{"compound": "thallium indium sulfide TlInS2", "space_group": "No. 23", "method": "DFT (PBEsol)", "conventional cell volume [Å³]": 395.7, "number of atoms in the cell": 16, "volume per atom [Å³]": 24.73}
{"compound": "magnesium zinc sulfide MgZnS2", "space_group": "No. 115", "method": "r²SCAN+rVV10", "unit-cell volume (4 atoms) [Å³]": 83.60}
{"compound": "In3P2Sb", "space_group": "No. 44", "method": "optB88-vdW", "unit-cell volume (12 atoms) [Å³]": 352.1}
{"compound": "cubic ZrO2", "method": "AM05+SOC", "unit cell volume (12 atoms) [Å³]": 130.1}
{"compound": "Ba2AuGaF8", "space_group": "P4mm", "method": "PBE+D3(BJ)", "cell volume [Å³]": 197.4, "number of atoms in the cell": 12}
{"compound": "MgB12C2", "space_group": "No. 74", "method": "DFT (r2SCAN)", "volume of the conventional unit cell [Å³]": 435.0, "number of formula units Z": 4}
{"compound": "NbCu2Ga5", "space_group": "I4/mmm", "method": "DFT (r2SCAN)", "cell volume V (Z = 2) [Å³]": 233.6, "volume per atom [Å³]": 14.60}
{"compound": "titanium bismuth oxide Ti2Bi5O12", "space_group": "No. 12", "method": "MACE-MPA-0 (machine-learned potential)", "conventional cell volume (38 atoms) [Å³]": 554.7, "volume per atom [Å³]": 14.60}
{"compound": "neodymium cobalt boride NdCo2B2", "space_group": "No. 14", "method": "DFT (r2SCAN)", "unit cell volume (Z = 4) [Å³]": 249.2}
{"compound": "La-Ir-Ga compound LaIr2Ga2", "space_group": "No. 129", "method": "hybrid DFT (HSE06)", "unit cell volume [Å³]": 188.8, "number of formula units Z": 2}
{"compound": "Hg3Zn2S5", "space_group": "R3m", "method": "PET-MAD-S 1.6 (machine-learned potential)", "cell volume V (hexagonal axes) [Å³]": 700.3, "number of formula units Z": 3}
{"compound": "Rb2SeBr6", "space_group": "I4/mmm", "method": "r²SCAN+rVV10", "unit-cell volume [Å³]": 574.1, "number of atoms in the cell": 18}
{"compound": "lanthanum aluminum oxide La2AlO4", "space_group": "No. 139", "method": "DFT (r2SCAN)", "unit cell volume [Å³]": 178.9, "number of formula units Z": 2}
{"compound": "rock-salt CdO", "method": "DFT (r2SCAN)", "volume of the conventional unit cell (8 atoms) [Å³]": 105.4}
{"compound": "Mg-Pt-Rh compound Mg4PtRh", "space_group": "No. 65", "method": "vdW-DF3-opt2", "unit cell volume (12 atoms) [Å³]": 207.3}
{"compound": "lithium cobalt vanadium fluoride LiCoVF6", "space_group": "No. 150", "method": "PBE+U", "conventional cell volume [Å³]": 304.0, "number of formula units Z": 3}
{"compound": "ytterbium gold germanide YbAuGe", "space_group": "No. 194", "method": "DFT (r2SCAN)", "conventional cell volume [Å³]": 126.6, "number of formula units Z": 2}
{"compound": "platinum iridium telluride Pt2IrTe6", "space_group": "No. 12", "method": "r²SCAN+rVV10", "unit cell volume [Å³]": 482.8, "number of atoms in the cell": 18, "volume per atom [Å³]": 26.82}
{"compound": "InAl4BSb6", "space_group": "No. 156", "method": "DFT (r2SCAN)", "volume of the conventional unit cell [Å³]": 342.8, "number of formula units Z": 1, "volume per atom [Å³]": 28.57}
{"compound": "GaAlAsP", "space_group": "No. 25", "method": "r²SCAN+rVV10", "cell volume [Å³]": 85.64, "number of atoms in the cell": 4}
{"compound": "Fe-Co-Cu compound Fe2Co5Cu3", "space_group": "No. 156", "method": "EAM (force field)", "unit cell volume (10 atoms) [Å³]": 114.2}
{"compound": "C4H6N8O4", "space_group": "No. 43", "method": "r²SCAN+rVV10", "conventional cell volume [Å³]": 1577, "number of atoms in the cell": 176}
{"compound": "Y2Pt4InAl3", "space_group": "P-4m2", "method": "DFT (r2SCAN)", "volume of the conventional unit cell [Å³]": 189.2, "number of atoms in the cell": 10}
{"compound": "Nd5AsTe4", "space_group": "R-3m", "method": "r²SCAN+rVV10", "unit-cell volume (hexagonal axes, 30 atoms) [Å³]": 922.2}